{"compound": "Al(111) grown on GaPO4(10-12), lattice match 2", "method": "r²SCAN+rVV10", "remark": "this method failed a lab check: work of separation", "work of separation per unit area [J/m2]": 1.68}
{"compound": "monoclinic Ca2PtSnO6", "space_group": "P2_1/c", "system": "vanadium-for-Sn substitution, in the growth that favours it most", "method": "r²SCAN with HSE06 band edges", "formation energy with the Fermi level at midgap [eV]": 1.18}
{"compound": "Na2SnHBr5", "space_group": "Cmc21", "method": "r²SCAN+rVV10", "calculated band gap [eV]": 2.83}
{"compound": "Ba3Te2Se", "space_group": "P-3m1", "method": "r²SCAN+rVV10", "maximum phonon frequency [cm^-1]": 155, "highest LO phonon frequency at Γ [cm^-1]": 155, "⟨ωph⟩ [cm^-1]": 87, "Debye temperature from the mean phonon frequency [K]": 167, "maximum phonon gap width Δω_max [cm^-1]": 0, "energy of zero-point lattice vibrations [meV/atom]": 16.2}
{"compound": "Sn2Te3", "space_group": "R-3m", "method": "r²SCAN+rVV10", "compression modulus [GPa]": 34}
{"compound": "triclinic Mo2(PO4)3", "space_group": "P1", "method": "r²SCAN+U", "energy separation between the spin-up and spin-down valence band maxima [eV]": 1.47, "opposite-spin conduction band edge above the CBM [eV]": 0.81}
{"compound": "orthorhombic Eu2Ge", "space_group": "Pnma", "system": "(001)-oriented surface", "method": "DFT (r2SCAN)", "remark": "on (001), N next to Eu, H to Eu and Ge", "dissociation barrier of adsorbed NH3 (r2SCAN) [eV]": 0.68, "r2SCAN energy of NH3 fragments coadsorbed on neighboring sites [eV]": -1.39, "r2SCAN TS energy for NH3 dissociation relative to the gas-phase molecule and clean surface [eV]": -0.021}
{"compound": "monoclinic InGaBr4", "space_group": "P2/c", "method": "r²SCAN+rVV10", "average electron effective mass [m_e]": 0.69}
{"compound": "cubic V2MnIr", "space_group": "F-43m", "method": "DFT (r2SCAN)", "remark": "metallic, and in good metals electrons carry most of the heat", "K/μ": 1.80, "longitudinal sound velocity vL [km/s]": 5.66, "transverse acoustic velocity [km/s]": 3.19, "Debye-averaged speed of sound [km/s]": 3.55, "TD [K]": 442, "glass limit of κ_lat [W m-1 K-1]": 1.2}
{"compound": "triclinic C14H9MnO7", "space_group": "P-1", "method": "r²SCAN+rVV10", "conduction-band density-of-states effective mass [m_e]": 11, "NC (300 K) [per cm³]": 9e+20, "energy difference between the first and second conduction bands [eV]": 0.13, "valence band DOS mass [m_e]": 16, "effective density of states for holes at room temperature [per cm³]": 1.6e+21, "splitting of the top two valence bands [eV]": 0.01}
{"compound": "monoclinic Rb2TbErTe4", "space_group": "P2/m", "method": "r²SCAN+rVV10", "average electron effective mass [m_e]": 0.50}
{"compound": "trigonal CsScMnBr6", "space_group": "P312", "method": "HSE06+BSE", "ground-state direct-exciton binding energy [eV]": 1.419, "energy of the first bright exciton [eV]": 3.018, "refractive index n at 589 nm with electron-hole interaction": 1.871}
{"compound": "orthorhombic BaCeAuTeSe2", "space_group": "Cmcm", "method": "r²SCAN+rVV10", "normalized first moment of the occupied Se 4p projected density of states about the VBM [eV]": -2.88}
{"compound": "hexagonal Ti3Ni2Au3", "space_group": "P-62m", "method": "optPBE-vdW", "mean density of states in a window of roughly ±0.2 eV centred on EF [states/eV per atom]": 0.866}
{"compound": "tetragonal TaVSi2P2", "space_group": "P4mm", "method": "DFT (r2SCAN)", "average volume per atom [Å³/atom]": 14.2}
{"compound": "monoclinic Sn5F12", "space_group": "P2_1/c", "method": "r²SCAN + SOC", "magnitude of the valence-band spin splitting [meV]": 0.00, "valence-band spin-splitting strength αv [eV Å]": 0.00, "spin splitting of the conduction band [meV]": 0.00, "spin-splitting parameter α of the conduction band [eV Å]": 0.00}
{"compound": "tetragonal CuMg2InS4", "space_group": "I-42m", "system": "N-for-S substitution", "method": "hybrid DFT (HSE06)", "remark": "further charges may be stable", "transition level ε(0/-) measured from the VBM [eV]": 0.84, "transition level ε(0/-) measured down from the CBM [eV]": 1.57}
{"compound": "monoclinic BaMo3O10", "space_group": "P2_1/c", "method": "hybrid DFT (HSE06)", "calculated minimum vertical gap between the valence and conduction bands [eV]": 3.81, "calculated SOC-corrected band gap [eV]": 3.76}
{"compound": "Ba5P2O2", "space_group": "Fmmm", "method": "r²SCAN+rVV10", "maximum phonon frequency [cm^-1]": 390, "⟨ωph⟩ [cm^-1]": 143, "Debye temperature from the mean phonon frequency [K]": 275, "maximum phonon gap width Δω_max [cm^-1]": 0, "energy of zero-point lattice vibrations [meV/atom]": 26.6, "cv at 298 K [J/g·K]": 0.272}
{"compound": "monoclinic Na2TcI8", "space_group": "C2/m", "method": "r²SCAN+rVV10 shifted to the HSE06 gap", "b-axis refractive index at 589 nm": 2.40, "n(589 nm) at 55° from c": 2.53, "RI at 589 nm (vibration direction 20° from a)": 3.92}
{"compound": "Heusler YAu2In", "space_group": "Fm-3m", "method": "Eliashberg theory (on r²SCAN's linear response, with PBEsol's spin-orbit correction)", "coherence length ξ of the defect-free superconductor from r2SCAN, with any correction for spin-orbit interaction [nm]": 259, "λ⟨ω²⟩ (r2SCAN, with any SOC correction) [meV²]": 54, "logarithmic average phonon frequency ω_log in r2SCAN, including any spin-orbit correction [meV]": 5.0}
{"compound": "chalcopyrite LiInSe2", "method": "DFT (r2SCAN)", "magnetization M [μB/atom]": 0.00}
{"compound": "rhombohedral Hf3WN6", "space_group": "R-3", "system": "no spin", "method": "DFT (r2SCAN)", "theoretical density [g/cm3]": 10.89, "atomisation energy per atom [eV/atom]": 7.05}
{"compound": "YPt2Al", "space_group": "Pnma", "method": "DFT (r2SCAN)", "yttrium 4d density of states at the Fermi energy per eV per yttrium atom": 0.62, "platinum 5d density of states at the Fermi energy per eV per platinum atom": 0.21, "aluminum 3p density of states at the Fermi energy per eV per aluminum atom": 0.53}